DFT results

HfZrC2 [R-3m]; r2SCAN; unit cell volume (hexagonal axes, 12 atoms): 153.4 Å³
SrAgSn2 [Cmcm]; r2SCAN; unit cell volume: 429.6 Å³; number of atoms in the cell: 16
SrCaS2 [P63mc]; r²SCAN+rVV10; unit cell volume: 401.1 Å³; number of formula units Z: 4
CaIn2S4 [Fd-3m]; HSEsol; unit cell volume: 1352 Å³; number of atoms in the cell: 56
chalcopyrite MgSnAs2 [I-42d]; HSE06+D3; unit cell volume: 423.2 Å³; number of formula units Z: 4
BO3PSr3 [P6_3/mmc]; r2SCAN; unit cell volume: 305.5 Å³; number of formula units Z: 2
Cd2HgMgS4 [I-42m]; r2SCAN; unit cell volume: 397.0 Å³; number of formula units Z: 2
3R-MoSSe [R3m]; MACE-MPA-0+D3(BJ) (machine-learned potential); unit cell volume (hexagonal axes, 9 atoms): 167.8 Å³; volume per atom: 18.65 Å³
MgO [R3m]; PBEsol; unit cell volume (hexagonal axes): 214.4 Å³; number of atoms in the cell: 18; volume per atom: 11.91 Å³
ordered NbAs0.4P0.6 [P-6m2]; HSE06; unit cell volume: 163.0 Å³; number of atoms in the cell: 10; volume per atom: 16.30 Å³
Ir4La2Sb3Sn [P-4m2]; r2SCAN; unit cell volume (10 atoms): 217.3 Å³
CoRb2S4V [Fddd]; r²SCAN+rVV10; unit cell volume (Z = 8): 1658 Å³
Ba2Bi2Hg [Immm]; r²SCAN+rVV10; unit cell volume (Z = 2): 386.2 Å³
GaInZn2 [P4/mmm]; r2SCAN; unit cell volume: 72.57 Å³; number of formula units Z: 1; volume per atom: 18.14 Å³
HfO8TiW2 [Pmmm]; PBE; unit cell volume: 140.3 Å³; number of formula units Z: 1; volume per atom: 11.70 Å³
Fe2Mn5Ni3 [P4/mmm]; PET-OMat-S (machine-learned potential); unit cell volume (Z = 1): 119.8 Å³; volume per atom: 11.98 Å³